Calculated properties

Crystal; Symmetry; System; Method; Result
AgCu2AsSe4; P-42m, tetragonal; -; DFT-PBEsol; density of states N(E) averaged over approximately E_F ± 0.2 eV 0.644 states/eV per atom
A15 V3Al; -; +0.75% [110] uniaxial strain; DFT (LDA); "density of states N(E) averaged over approximately E_F ± 0.2 eV 1.620 states/eV per atom; maximum local spin moment 0.000 Bohr magnetons"
IrPd2NiGe2; P-4m2, tetragonal; -; MS2; density of states N(E) averaged over approximately E_F ± 0.2 eV 0.346 states/eV per atom
HfBiTe; R-3m, rhombohedral; -; DFT-r2SCAN; density of states N(E) averaged over approximately E_F ± 0.2 eV 0.414 states/eV per atom